Computed values

Q: What does HSE06 give for Cd₅Hg₇S₁₂ (Pm, No. 6) (remark: doubtful: it includes the strain energy of another functional's geometry)?
A: The mixing enthalpy with respect to R3m CdS and R3m HgS is 0.809 meV/atom.